{"formula": "Ta₂CO", "sg": "P4/mmm", "xc": "PBEsol", "remark": "doubtful: the cell and its end members may not have kept one structure", "enthalpy of mixing ΔH_mix from the Fm-3m end members TaC and TaO [meV/atom]": -50.67}